Ag$_2$InTeSe$_4$ (space group I-4m2) was studied in r2SCAN, where its free-carrier plasma energy without interband screening equals 4.53 eV, its minimum unscreened plasma energy over polarizations equals 1.45 eV, its lowest volume plasmon energy E$_p$ equals 15.66 eV, its solar energy absorption of an opaque layer equals 41 % and its spectral width of the indefinite-permittivity range equals 0.34 eV.

Within r2SCAN, La$_2$Pt$_2$O$_7$ (space group Fd-3m) (temperature: 300) is found to have a lattice thermal conductivity κ$_L$ in the c direction at 300 K from the phonon BTE with the r2SCAN functional of 13.04 W/m-K.

Within EV93, RbScTe$_2$ (space group P6$_3$/mmc) is found to have a ⟨ε$_∞$⟩ of 7.253 and a static refractive index n(0) averaged over directions of 2.693.

triclinic RhBi$_2$ was studied in r2SCAN+SOC (remark: The undoped crystal's own electrons and holes change the coefficient by 10 μV/K or more up to 10²¹ per cm³ at 300 K, up to 10²¹ at 600 K and up to 10²¹ at 900 K, and the second set's often at heavier doping and lower temperature too. Those values hang on the overlap, and on giving electrons and holes the same relaxation time. HSE06 gives these bands no gap), where its Seebeck coeff. (intrinsic, 3rd most conductive direction, 300 K) equals 20 μV/K, its Seebeck coeff. (intrinsic, 3rd most conductive direction, 600 K) equals 15 μV/K and its Seebeck coeff. (intrinsic, 3rd most conductive direction, 900 K) equals 1 μV/K.